Computed values

InNbS2 [P-6m2]
functional: r2SCAN
ρ(300 K): 71.0 μΩ-cm

Pd2InAl [P4/mmm]
functional: r2SCAN
ρ(300 K): 8.6 μΩ-cm

Hf$_{2}$TiC$_{3}$ [I4/mmm]
functional: r2SCAN
ρ(300 K): 21.2 μΩ-cm

YScPd [Pnma]
functional: r2SCAN
ρ(300 K): 110.0 μΩ-cm

BaPdSi [P2$_{1}$3]
functional: r2SCAN
ρ(300 K): 39.0 μΩ-cm

ZrAgGa [C2/m]
functional: PBEsol
ρ(300 K): 40.7 μΩ-cm

ScRh$_{2}$Si$_{2}$ [I4/mmm], at the lattice parameters of ScCu$_{2}$Si$_{2}$
functional: r2SCAN
ρ(300 K): 12.0 μΩ-cm

TaV [P4/nmm], 4 + 4 superlattice
functional: r2SCAN
remark: doubtful
ρ(300 K): 28.7 μΩ-cm